{"formula": "orthorhombic MgZn3O4 (magnesium zinc oxide)", "sg": "Pmmm, no. 47", "xc": "r2SCAN", "unit cell volume [Å³]": 77.28, "number of formula units Z": 1, "volume per atom [Å³]": 9.661}